Simulation summary

Nb4ThC5 (C2/m) by r2SCAN => total magnetic moment per formula unit 0.00 μB
CuGePTe (R3m) by r2SCAN+rVV10 => total magnetic moment 0.00 μB per formula unit
ReLiNaI6 (P312) by rVV10 (remark: not the ground state) => magnetic moment per formula unit 3.00 μB
RhNi2Co3 (P4/mmm) by r2SCAN+rVV10 (remark: another spin order may be lower) => total spin moment 8.12 μB per formula unit
Ag2SrSiS4 (I-42m) by r2SCAN => magnetic moment 0.00 μB/formula unit
Ti3O4 (P2_1/m) by PBE => net magnetic moment per f.u. 0.00 Bohr magnetons
calcite-type scandium orthoborate by HSE06 => total spin moment 0.00 μB per formula unit
SnPdYNa (F-43m) by r2SCAN => total magnetic moment per formula unit 0.00 μB
SnZnCr4C2 (P-6m2) by PBE (remark: another spin order may be lower) => total magnetic moment 1.09 μB per formula unit
MnCdCl2 (C2/m) by WC => net moment per formula unit 0.00 μB
ZnEu2Ge2OS6 (P-42_1m) by r2SCAN (remark: in its own antiferromagnetic order) => total magnetic moment 0.00 μB/formula unit
Tl9Ir4Er11 (Cmmm) by r2SCAN (remark: 4f moments left out) => total magnetic moment per formula unit 0.00 μB
MnAsF8 (C2) by r2SCAN+U => total spin moment 0.00 μB/formula unit
MnLuSi (Pnma) by PBE => net magnetic moment 0.00 μB/formula unit
FeCa4O5 (C2) by r2SCAN+U => magnetic moment 0.00 μB per formula unit
CuTi3Si3 (Cmcm) by r2SCAN => total magnetic moment 0.00 μB/formula unit
α-AuO2F6 by PBEsol+SOC => magnetic moment 1.00 μB per formula unit
phosphorus(III) iodide (P6_3) by r2SCAN+rVV10 => net magnetic moment 0.00 μB/formula unit
L12 FePd3 by LDA (VWN) => magnetic moment 4.21 μB/formula unit
barium superoxide (P2_1/c) by r2SCAN => net magnetic moment 2.0 μB/formula unit
Pt3Co2Ru2Ge2Si2 (P3m1) by PBEsol (remark: another spin order may be lower) => total spin moment 2.06 μB/formula unit
Ni7O8 (Fm-3m) by r2SCAN+U => magnetic moment per formula unit 0.00 μB
OsSbAs (P212121) by r2SCAN => magnetic moment 0.00 μB/formula unit
CoNi (Pm-3m) by SCAN => magnetic moment per formula unit 2.57 μB